[DFT-PBEsol] alpha′-V2NaO5: conventional cell volume (Z = 2) = 196.2 Å³